First-principles data

Crystal; Space group; Method; Remark; Result; observed
BaSi2P2; No. 105; r2SCAN; -; "electronic dielectric constant 9.70; ionic dielectric constant 6.33; RI 3.12; birefringence Δn 0.147; sub-bandgap reflectance 0.264; electronic dipole polarizability 20.9 Å³ per formula unit"; -
K2Pt; No. 225; HSE06; -; "electronic dielectric constant 4.49; RI 2.12; birefringence Δn 0.000; sub-bandgap reflectance 0.129; electronic dipole polarizability 13.8 Å³ per formula unit"; -
LaCu3S3; P-31m; HSE06; -; "electronic dielectric constant 7.54; RI 2.75; birefringence Δn 0.179; sub-bandgap reflectance 0.217; electronic dipole polarizability 21.5 Å³ per formula unit"; -
orthorhombic Y2Mo3O12; No. 60; HSE06; -; "electronic dielectric constant 2.68; RI 1.64; birefringence Δn 0.021; sub-bandgap reflectance 0.058; electronic dipole polarizability 30.4 Å³ per formula unit"; Y2Mo3O12 (phase not stated): refractive index = 2.031 (at 589 nm)
HgTeO3; No. 2; HSE06; -; "electronic dielectric constant 4.40; RI 2.10; birefringence Δn 0.050; sub-bandgap reflectance 0.126; electronic dipole polarizability 10.1 Å³ per formula unit"; -
CuNiF4; No. 65; HSE06; -; "electronic dielectric constant 2.51; RI 1.58; birefringence Δn 0.026; sub-bandgap reflectance 0.051; electronic dipole polarizability 5.32 Å³ per formula unit"; -
BeCdSn2As4; No. 121; r²SCAN and r²SCAN+rVV10; -; "electronic dielectric constant 13.7; ionic dielectric constant 2.23; RI 3.70; birefringence Δn 0.027; sub-bandgap reflectance 0.330; electronic dipole polarizability 38.2 Å³ per formula unit"; -
Ca3MgO4; Cmmm; r2SCAN; -; "electronic dielectric constant 3.48; ionic dielectric constant 14.2; RI 1.87; birefringence Δn 0.003; sub-bandgap reflectance 0.091; electronic dipole polarizability 11.0 Å³ per formula unit"; -
Co3MnTe4; P-43m; r²SCAN+U and PBEsol+U; -; "electronic dielectric constant 11.1; ionic dielectric constant 1.58; RI 3.34; birefringence Δn 0.000; sub-bandgap reflectance 0.291; electronic dipole polarizability 41.8 Å³ per formula unit"; -
SrGa2(P2O7)2; No. 2; r2SCAN; -; "electronic dielectric constant 2.77; ionic dielectric constant 5.99; RI 1.66; birefringence Δn 0.027; sub-bandgap reflectance 0.062; electronic dipole polarizability 22.0 Å³ per formula unit"; -
Ba4FeTaO8; No. 65; HSE06; -; "electronic dielectric constant 4.19; RI 2.05; birefringence Δn 0.016; sub-bandgap reflectance 0.118; electronic dipole polarizability 27.3 Å³ per formula unit"; -
AgIr(SO4)2; No. 12; r2SCAN; has imaginary modes; "electronic dielectric constant 3.53; ionic dielectric constant 3.72; RI 1.88; birefringence Δn 0.091; sub-bandgap reflectance 0.093; electronic dipole polarizability 16.4 Å³ per formula unit"; -
In2SnO5; No. 63; HSE06; -; "electronic dielectric constant 3.67; RI 1.91; birefringence Δn 0.051; sub-bandgap reflectance 0.098; electronic dipole polarizability 12.7 Å³ per formula unit"; -
SnGeF6; Fm-3m; r2SCAN; has imaginary modes; "electronic dielectric constant 2.33; RI 1.53; birefringence Δn 0.000; sub-bandgap reflectance 0.043; electronic dipole polarizability 10.8 Å³ per formula unit; highest LO frequency of the IR-active modes 640 cm^-1"; -
Cu2BeSiS4; No. 121; r2SCAN; -; "electronic dielectric constant 6.58; ionic dielectric constant 2.03; RI 2.57; birefringence Δn 0.155; sub-bandgap reflectance 0.193; electronic dipole polarizability 20.6 Å³ per formula unit"; -
NdTa7O19; No. 188; r2SCAN; -; "electronic dielectric constant 5.10; ionic dielectric constant 33.1; RI 2.26; birefringence Δn 0.068; sub-bandgap reflectance 0.149; electronic dipole polarizability 46.3 Å³ per formula unit"; -